Computed values

crystal & symmetry & functional & remark & result \\
\hline
P63/mmc Be(0001) on P-3m1 PtS2(0001) & - & r2SCAN+rVV10 & this method failed a lab check: work of separation & work of separation 0.640 J/m² \\
Mg2RhAg & P4/mmm & DFT (r2SCAN) & - & bulk modulus 98 GPa \\